Computed values

| Formula | Symmetry | System | Theory | Remark | Result |
|---|---|---|---|---|---|
| TaN (11−20) (ε-TaN structure) with a Cr (110) overlayer | - | - | r2SCAN+rVV10 | - | work of separation 3.37 J/m²; work of adhesion (at most twice the metal's surface energy) 3.37 J/m²; contact angle 86 degrees; spacing 1.69 Å |
| FeCr3 | P63/mmc | - | AM05 | - | density of states within about 0.2 eV of the Fermi level 1.890 states/eV per atom |
| Sn2Hf (10-10) | P6222 | top layer Hf, then 2 Sn and, on the other side, top layer 2 Sn, then Sn | r2SCAN | - | mean surface energy 1.20 J/m²; mean tensile surface stress averaged over directions 0.7 N/m |
| Y3CS2 | Immm | - | r2SCAN | - | field gradient Vzz (C) 1.42 ×10²¹ V/m²; field gradient's asymmetry (C) 0.26; field gradient Vzz (S) 1.18 ×10²¹ V/m²; field gradient's asymmetry (S) 0.68; quadrupole coupling size (S) 1.98 MHz; highest NQR line (S) 1.06 MHz |
| AcHBr2 | P63/mmc | - | r2SCAN+rVV10 | - | mean electron mass 0.83 m_e |
| Al2Sr2BaAs4 | C2/m | - | r2SCAN+rVV10 | - | mean Bader basin volume (Ba) 27.8 Å³; mean Bader basin volume (Sr) 22.0 Å³; mean Bader basin volume (Al) 8.1 Å³; mean Bader basin volume (As) 43.5 Å³ |
| Ni2CoCuIn2 | P3m1 | -1.5% biaxial strain in the (0001) plane | TM | - | net moment 0.2 μB/atom |
| VCo2Ni | R-3m | - | r2SCAN | - | log moment slope with log volume 3.80; hydrostatic bulk modulus 202 GPa |
| Pd2PtNi7Ru2 | I4mm | - | PBEsol | - | calculated band gap 0.0 eV |
| strontium sulphite | Pnma | - | r2SCAN | - | electron mass (along c) 1.2 m_e; electron mass (along a) 2.0 m_e; electron mass (along b) 2.8 m_e |
| NbZr2HfN | P4/mmm | - | r2SCAN | - | states at Fermi level with spin-orbit coupling 0.57 per eV per atom; cohesive energy with spin-orbit coupling 6.43 eV/atom |
| Ti3Bi2O9 | P21/m | - | r2SCANh | - | calculated least direct gap 3.02 eV; calculated band gap with spin-orbit coupling 2.96 eV; density 6.93 g/cm³ |
| K2PbSnGeS4 | Cm | on the lattice of K2PbSnGeSe4 | WC | - | calculated band gap 0.9 eV |
| TiMn3Ir2Al2 | P-4m2 | - | r2SCAN | - | shear modulus 53.2 GPa; Young's modulus 143 GPa; Poisson ratio 0.35; density 9.57 g/cm³; hydrostatic bulk modulus 154 GPa; universal anisotropy index 15 |
| BaSrCrSnO6 | F-43m | - | r2SCAN+U | - | energy of formation -2.5 eV/atom |
| VNb3AgS8 | R3m | - | r2SCAN+rVV10 | - | log moment slope with log volume 0.80; hydrostatic bulk modulus 48.4 GPa |
| AuNiY2C | P4/mmm | - | r2SCAN | - | energy of formation -0.6 eV/atom |
| AgK2Cl4 | P4/mmm | - | r2SCAN+rVV10 shifted to the HSE06 gap | - | refractive index at long wavelengths 1.97; electronic permittivity 3.86; refractive index at 589 nm 1.23; birefringence at long wavelengths 0.538; birefringence at 589 nm 0.569; onset of direct absorption at 1 per μm 1.69 eV |
| Ta8VCr3Fe4 | P4/mmm | - | PBEsol | - | volume 14 Å³/atom |
| SrSe2 | Pnma | - | r2SCAN+rVV10 | - | distance to the next valence band 0.30 eV |
| CaI2·2H2O | C2/m | - | r2SCAN+rVV10 | - | mean phonon frequency (Ca) 180 cm-1; mean phonon frequency (O) 349 cm-1; mean phonon frequency (H) 1584 cm-1; mean phonon frequency (I) 64 cm-1 |
| HgTi3O7 | Cc | - | HSE06 | without LO-TO splitting | top optical phonon 883 cm-1 |
| Tc2Ra3O7 | I4/mmm | - | r2SCAN | - | mean Bader charge (Ra) 1.60 e; mean Bader charge (Tc) 2.04 e; mean Bader charge (O) -1.27 e |
| SnNi2Ti2 | P42/mnm | - | r2SCAN | - | electrons per atom (filled shells, Ti 3d) 3.0; band centre from the Fermi level (filled shells, Ti 3d) -2.05 eV; electrons per atom (filled shells, Ni 3d) 8.8; band centre from the Fermi level (filled shells, Ni 3d) -2.35 eV; electrons per atom (filled shells, Sn 5s) 1.4; band centre from the Fermi level (filled shells, Sn 5s) -8.43 eV |
| Cu5PS4Cl2 | Amm2 | - | HSE06 | - | calculated least direct gap 2.67 eV; calculated band gap with spin-orbit coupling 2.60 eV |
| half-Heusler PtMgSb | - | +0.5% biaxial strain in the (110) plane | PET-OMat-S (machine-learned potential) | - | energy relative to the unstrained cell 0.348 meV/atom; mean in-plane stress, positive in tension 0.497 GPa |
| CsCl-type cobalt monosilicide | - | - | r2SCAN+rVV10 | doubtful: the average over energy may be far from the value at the Fermi level itself, and can even change the other way | density of states within about 0.2 eV of the Fermi level 0.522 states/eV per atom |
| CaBaGeO4 | P21/m | p-type carriers | HSE06+SOC | - | Seebeck coefficient at 300 K (doping 1e+18 per cm³) 710 μV/K; Seebeck coefficient at 300 K (doping 1e+19 per cm³) 511 μV/K; Seebeck coefficient at 300 K (doping 1e+20 per cm³) 313 μV/K; Seebeck coefficient at 300 K (doping 1e+21 per cm³) 115 μV/K |
| Ti2Am2SrO7 | I4/mmm | - | r2SCAN+U | - | net moment 0.0 μB/atom |
| AgCu2Ni9 | C2/m | - | EAM (force field) | - | bulk modulus 137 GPa |
| BaAs2O6 | C2/c | electrons as charge carriers | r2SCAN+SOC | - | Seebeck coefficient at 600 K (doping 1e+18 per cm³) -501 μV/K; Seebeck coefficient at 600 K (doping 1e+19 per cm³) -306 μV/K; Seebeck coefficient at 600 K (doping 1e+20 per cm³) -131 μV/K |
| Sr2OTe | P4/nmm | - | HSE06 | - | calculated least direct gap 2.84 eV; calculated band gap with spin-orbit coupling 2.62 eV |